Formula, Functional, Remark, Result
"Pbcm CaNb2O4(100) on Pm-3m BaSnO3(110), fit 2", r²SCAN+rVV10, -, ideal work of separation (W_sep) 1.91 J m⁻²; smallest cross-interface atomic separation 1.79 Å; interfacial dipole shift -0.182 eV
MoN(11-20) on a Mg(0001) substrate, r²SCAN+rVV10, -, ideal work of separation (W_sep) 2.31 J m⁻²; smallest cross-interface atomic separation 2.11 Å; work function difference (MoN minus Mg) 0.195 eV
hexagonal CdSe(11-20) on a La3TaO7(110) substrate, r²SCAN+rVV10, -, ideal work of separation (W_sep) 0.801 J m⁻²; smallest cross-interface atomic separation 2.12 Å; interfacial dipole shift 1.05 eV
Bi2Se3(0001) on a CaCrO4(100) substrate, r²SCAN+rVV10, -, ideal work of separation (W_sep) 0.279 J m⁻²; smallest cross-interface atomic separation 2.98 Å; interfacial dipole shift -0.0613 eV
"CaMg2Bi2(0001) on an InP(111)B substrate, fit 2", r²SCAN+rVV10, -, ideal work of separation (W_sep) 1.19 J m⁻²; smallest cross-interface atomic separation 2.52 Å; interfacial dipole shift -0.935 eV
"Pm-3m KMgF3(110) on Pnma La2TiO5(100), fit 3", r²SCAN+rVV10, -, ideal work of separation (W_sep) 1.50 J m⁻²; smallest cross-interface atomic separation 2.06 Å; interfacial dipole shift 0.904 eV
NaN3(01-12) on a perovskite CaSnO3(010) substrate, r²SCAN+rVV10, -, ideal work of separation (W_sep) 0.816 J m⁻²; smallest cross-interface atomic separation 2.28 Å; interfacial dipole shift -1.20 eV
P42/mnm TiO2(101) on P21 Te2O5(001), r²SCAN+rVV10, -, ideal work of separation (W_sep) 1.42 J m⁻²; smallest cross-interface atomic separation 1.89 Å; interfacial dipole shift -0.515 eV
"Ca(100) on a LaRh(001) substrate, fit 3", r²SCAN+rVV10, -, ideal work of separation (W_sep) 1.72 J m⁻²; smallest cross-interface atomic separation 2.90 Å; work function difference (Ca minus LaRh) -0.381 eV
LaPt2(110) on a P(010) substrate, r²SCAN+rVV10, this method failed a lab check: work of separation, ideal work of separation (W_sep) 1.97 J m⁻²
"Ba2ZnSb2(011) on a RbSmO2(10-14) substrate, fit 2", r²SCAN+rVV10, -, ideal work of separation (W_sep) 0.566 J m⁻²; smallest cross-interface atomic separation 2.48 Å; interfacial dipole shift 0.889 eV
Fm-3m HfO2(111) on C2/m ZnV2O6(201), r²SCAN+rVV10, -, ideal work of separation (W_sep) 1.07 J m⁻²; smallest cross-interface atomic separation 1.94 Å; interfacial dipole shift -1.25 eV
Pm-3m ZrIr3(110) on Pm-3m CsPbF3(110), r²SCAN+rVV10, this method failed a lab check: work of separation, ideal work of separation (W_sep) 1.45 J m⁻²
PbS(100) on a hexagonal MoTe2(0001) substrate, r²SCAN+rVV10, -, ideal work of separation (W_sep) 0.402 J m⁻²; smallest cross-interface atomic separation 3.73 Å; interfacial dipole shift -0.101 eV
R-3m Bi(01-12) on Fm-3m ScSb(100), r²SCAN+rVV10, -, ideal work of separation (W_sep) 0.627 J m⁻²; smallest cross-interface atomic separation 3.25 Å; work function difference (Bi minus ScSb) -0.191 eV
PbTe(111) on a KSmS2(0001) substrate, r²SCAN+rVV10, -, ideal work of separation (W_sep) 0.708 J m⁻²; smallest cross-interface atomic separation 2.79 Å; interfacial dipole shift 3.30 eV
Cr(111) on a rhombohedral Al2O3(0001) substrate, r²SCAN+rVV10, this method failed a lab check: work of separation, ideal work of separation (W_sep) 1.89 J m⁻²
K(100) on a rhombohedral Al2O3(11-23) substrate, r²SCAN+rVV10, this method failed a lab check: work of separation, ideal work of separation (W_sep) 1.15 J m⁻²
ScNbO4(110) on a Lu2O3(110) substrate, r²SCAN+rVV10, -, ideal work of separation (W_sep) 2.74 J m⁻²; smallest cross-interface atomic separation 1.98 Å; interfacial dipole shift 1.69 eV
K3Sb(0001) on a K2Pt(111) substrate, r²SCAN+rVV10, -, ideal work of separation (W_sep) 0.393 J m⁻²; smallest cross-interface atomic separation 3.18 Å; interfacial dipole shift 0.584 eV
film of Cd(0001) on MnP-structured PtSi(111), r²SCAN+rVV10, -, "separation work 1.67 J m⁻²; effective work of adhesion min(W_sep, 2γ_metal) 0.92 J m⁻²; Young's contact angle 0 deg; interfacial spacing d 1.86 Å"
K(110) on an AuSn4(001) substrate, r²SCAN+rVV10, -, ideal work of separation (W_sep) 0.98 J m⁻²; smallest cross-interface atomic separation 3.34 Å; work function difference (K minus AuSn4) -1.83 eV
TiAl3(112) on a Be(0001) substrate, r²SCAN+rVV10, -, ideal work of separation (W_sep) 2.79 J m⁻²; smallest cross-interface atomic separation 2.33 Å; work function difference (TiAl3 minus Be) -1.14 eV
"Fm-3m DyH2(111) on P-4m2 InGaSb2(112) [zincblende (110)], fit 3", r²SCAN+rVV10, this method failed a lab check: work of separation, ideal work of separation (W_sep) 1.24 J m⁻²